Compound, Space group, Method, Cell volume [Å³], Number of atoms in the cell
MgZnSn2Sb4, I-4, MACE-MPA-0 (machine-learned potential), 540.1, 16